First-principles data

Ba5Sr4Ca4 (space group I4/m) | r2SCAN+rVV10 | unit cell volume (Z = 2): 1428 Å³
Ba2 Bi1 Nb1 O6 (space group P4/mmm, tetragonal) | revPBE | unit cell volume (10 atoms): 167.2 Å³
Cs8 Po1 (space group I4/m, tetragonal) | r²SCAN | unit cell volume (18 atoms): 1833 Å³ | volume per atom: 101.8 Å³
Ge1 In1 Li1 Pd4 (space group P4/mmm, tetragonal) | r²SCAN | unit cell volume: 111.3 Å³ | number of atoms in the cell: 7
Cs2NaP (space group P63/mmc) | r²SCAN | unit cell volume: 315.5 Å³ | number of formula units Z: 2
Br6 Ca1 K1 Pr1 (space group P-31c, trigonal) | r2SCAN+rVV10 | unit cell volume: 660.1 Å³ | number of atoms in the cell: 18
InTaO₄ (indium tantalate) (space group C2/m, monoclinic) | HSE06 | unit cell volume: 340.3 Å³ | number of atoms in the cell: 24
NbWCo8 (space group P4/m) | PBEsol | unit cell volume (10 atoms): 113.1 Å³
TaNiAs2 (space group Pnma) | r²SCAN | unit cell volume (Z = 4): 258.1 Å³ | volume per atom: 16.13 Å³
Ge2 O8 Ta1 Zr1 (space group Pmm2, orthorhombic) | PBE+D3(BJ) | unit cell volume: 129.5 Å³ | number of atoms in the cell: 12
Ca2 O6 Re1 Ti1 (space group P2₁/c, monoclinic) | HSE06 | unit cell volume (Z = 2): 228.0 Å³
Ge1 Sc2 Te4 (space group I-4m2, tetragonal) | WC | unit cell volume: 398.1 Å³ | number of formula units Z: 2